First-principles data

| formula | functional | remark | calculated optical gap E_opt from Tauc extrapolation [eV] | optical constant n at 633 nm |
|---|---|---|---|---|
| a-Si0.76Sr0.24O1.76 | r2SCAN with HSE06's shift | a learned potential made the glass | 6.55 | 1.556 |